Simulation summary

compound	space group	system	theory	remark	result
Ti₄MoBi (010)	C2/m	6.8 Å thick film	MS-B86bl	-	density of states within about 0.2 eV of the Fermi level 1.168 states/eV per atom
Ni₅Si	Cmmm	+1.6% biaxial strain parallel to (001)	DFT (PBEsol)	-	density of states within about 0.2 eV of the Fermi level 1.180 states/eV per atom; spin polarisation near the Fermi level -22.74 %; largest spin moment on one atom 0.165 μB; energy relative to the unstrained cell 3.512 meV/atom; mean in-plane stress, positive in tension 3.402 GPa
MoMnFeZn	F4̄3m	-	r2SCAN+SOC	doubtful	density of states within about 0.2 eV of the Fermi level 0.464 states/eV per atom; largest spin moment on one atom 3.158 μB; largest orbital moment on one atom, in size 0.051 μB
Sc₄AuGa₃ (110)	P4/mmm	11.8 Å thick film	SOGGA	-	density of states within about 0.2 eV of the Fermi level 0.828 states/eV per atom
SrAu2Si2	I4/mmm	-	DFT (PBEsol)	-	density of states within about 0.2 eV of the Fermi level 0.307 states/eV per atom; Drude plasma energy (mean over directions) 5.595 eV; Drude plasma energy (in the basal plane) 5.342 eV; Drude plasma energy (along c) 6.069 eV; resistivity times mean free path, ρλ (mean over directions) 13.99 10⁻¹⁶ Ω m²; resistivity times mean free path, ρλ (in the basal plane) 15.30 10⁻¹⁶ Ω m²
Ru₂CoAl₄	R3̄m	+2% axial strain in the [112̄0] direction	HSE06 hybrid DFT	-	density of states within about 0.2 eV of the Fermi level 0.285 states/eV per atom; energy relative to the unstrained cell 3.929 meV/atom; uniaxial stress, positive in tension 4.409 GPa
PdPtNi₂	P4/mmm	constrained to the FePtNi₂ lattice	r2SCAN meta-GGA	-	density of states within about 0.2 eV of the Fermi level 1.157 states/eV per atom; mean Fermi velocity 3.285 10⁵ m/s; spin polarisation near the Fermi level -69.26 %; largest spin moment on one atom 0.881 μB
MnCo₂Pb	Fm3̄m	-	rSCAN	-	density of states within about 0.2 eV of the Fermi level 0.568 states/eV per atom; mean Fermi velocity 4.290 10⁵ m/s; spin polarisation near the Fermi level -13.74 %; largest spin moment on one atom 3.555 μB